Computed values

## ilmenite-type TiSnO3
G0W0@r2SCAN, before the exciton results
calculated band gap by G0W0, before the exciton: 2.85 eV

## SrCaTa2Nb2O12 (space group P-3)
G0W0@r2SCAN, before the exciton results
calculated band gap by G0W0, before the exciton: 6.24 eV